According to DFT (r2SCAN), triclinic PdZrO3 (space group P-1, triclinic) has a conventional cell volume of 957.6 Å³ and a number of atoms in the cell of 80.